DFT results

compound	symmetry	theory	result
B2 RuAl	Pm-3m	PBEsol	volume of the unit cell 26.72 Å³; number of formula units Z 1; volume per atom 13.36 Å³
GaP	P42/mnm	PBEsol0+SOC	volume of the unit cell 167.8 Å³; number of atoms in the cell 8